We ran HSE06+D3 on Mg2GeSe4 (space group I-4) and found that its unit cell volume is 346.1 Å³, its number of formula units Z is 2 and its volume per atom is 24.72 Å³.
We ran DFT (r2SCAN) on YCu2Sn2 (space group P4/nmm) and found that its unit cell volume is 202.6 Å³ and its number of atoms in the cell is 10.
When InNaO (space group P4/mmm) is calculated with rev-vdW-DF2, the unit cell volume is 51.72 Å³, the number of atoms in the cell is 3 and the volume per atom is 17.24 Å³.
When ScNi2Sb (space group P6_3/mmc) is calculated with PET-OMat-S (machine-learned potential), the unit cell volume (8 atoms) is 127.7 Å³ and the volume per atom is 15.96 Å³.
We ran DFT (r2SCAN) on SrInNbO5 (space group C2/c) and found that its unit cell volume (32 atoms) is 478.1 Å³.
We ran PET-MAD-S 1.6 (machine-learned potential) on Ga2In2As3Sb (space group Cmm2) and found that its unit cell volume (16 atoms) is 433.2 Å³.
We ran DFT (r2SCAN) on Sr2La3Nb3O14 (space group C2) and found that its unit cell volume is 643.3 Å³, its number of formula units Z is 2 and its volume per atom is 14.62 Å³.
When SrAg2SiS4 (space group I222) is calculated with DFT (r2SCAN), the unit cell volume (Z = 2) is 352.0 Å³.